Computed values

barium dititanate (BaTi2O5) (space group Pmmn, #59)
functional: DFT-PBEsol
total (electronic + ionic) dielectric constant: 12.1
expt.: BaTi2O5 (C2): static permittivity = 42 (ceramic, at 10 GHz)

Sc2Ba2O5 (space group Ima2, #46)
functional: DFT-r2SCAN
total (electronic + ionic) dielectric constant: 18.3

α-lead fluoride
functional: DFT-r2SCAN
total (electronic + ionic) dielectric constant: 39.9
expt.: PbF2 (cubic, Fm-3m): static permittivity = 29.3 (temperature doubtful, printed as about 20 K)

LiNaK2SSe (space group Pmm2, #25), +1% (100) biaxial strain, out-of-plane dimension fixed
functional: r²SCAN+D3(BJ)
total (electronic + ionic) dielectric constant: 9.5

Ruddlesden-Popper Fe2Sr3O6 (space group I4/mmm, #139)
functional: PBEsol+U
total (electronic + ionic) dielectric constant: 19.7

CoBaOS (space group Cmcm, #63)
functional: r²SCAN and HSE06
total (electronic + ionic) dielectric constant: 13.9

CdGaAlSe3Te (space group P1), on the lattice of CdInAlSe3Te
functional: DFT-PBEsol
total (electronic + ionic) dielectric constant: 10.7

AgScSr2F8 (space group I4/mmm, #139)
functional: DFT-PBEsol
total (electronic + ionic) dielectric constant: 10.6

BaGeSiS4 (space group P21/m, #11)
functional: r²SCAN and r²SCAN+rVV10
total (electronic + ionic) dielectric constant: 10.1

lead phosphate (Pb3(PO4)2) (space group C2/c, #15)
functional: DFT-r2SCAN
total (electronic + ionic) dielectric constant: 19.0

Mo2KO2Cl7 (space group C2/c, #15)
functional: r²SCAN+U+rVV10 and HSE06
total (electronic + ionic) dielectric constant: 4.5

ZnHg2S3 (space group Cmc21, #36)
functional: DFT-r2SCAN
total (electronic + ionic) dielectric constant: 15.6

TaGaBa4O8 (space group Cmmm, #65)
functional: DFT-r2SCAN
total (electronic + ionic) dielectric constant: 25.1

MgZnO2 (space group P3m1)
functional: DFT-r2SCAN
total (electronic + ionic) dielectric constant: 11.0

Ho3TaO7 (space group C2221)
functional: DFT-r2SCAN
total (electronic + ionic) dielectric constant: 21.8

GdCu3Fe4O12 (space group Im-3)
functional: r²SCAN+U and HSE06
total (electronic + ionic) dielectric constant: 24.8

V3Ba5O12F (space group P63/m, #176)
functional: DFT-r2SCAN
total (electronic + ionic) dielectric constant: 10.4

Be2Na2Si3O9 (space group Pnma, #62)
functional: DFT-r2SCAN
total (electronic + ionic) dielectric constant: 6.7

AgThPO (space group P4/nmm, #129)
functional: DFT-r2SCAN
total (electronic + ionic) dielectric constant: 40.1

arsenopyrite-type FeAsTe
functional: DFT-r2SCAN
total (electronic + ionic) dielectric constant: 30.7

Al2Cs2As2S (space group C2/m, #12)
functional: DFT-r2SCAN
total (electronic + ionic) dielectric constant: 9.8

calcite-type aluminum orthoborate
functional: r²SCAN0
total (electronic + ionic) dielectric constant: 7.8

Ag2SiTe3 (space group P21/c)
functional: DFT-PBEsol
remark: doubtful
total (electronic + ionic) dielectric constant: 16.3

chalcopyrite magnesium silicon arsenide
functional: DFT-r2SCAN
total (electronic + ionic) dielectric constant: 10.8